Within r2SCAN+U, Mn2 O5 V1 (C2/c) is found to have a largest altermagnetic splitting between spin-up and spin-down bands of 0.27 eV, an average AM spin splitting of 0.080 eV and an energy by which the lowest altermagnetic ordering is favored over its best non-AM competitor of 4.3 meV per magnetic atom.